DFT results

Formula	Symmetry	Theory	Result
Ba$_{2}$LaTaO$_{6}$	Fm$\bar{3}$m	r2SCAN meta-GGA	conventional cell volume 657.6 Å³; number of formula units Z 4
TaSiC$_{2}$	P6$_{3}$mc	SevenNet-0 (machine-learned potential)	conventional cell volume 97.89 Å³; number of atoms in the cell 8
LiZrPtGa	F-43m	DFT (PBEsol)	conventional cell volume (16 atoms) 246.7 Å³
NaLiPb$_{2}$S$_{3}$	Cm	DFT (PBEsol)	conventional cell volume (Z = 2) 357.5 Å³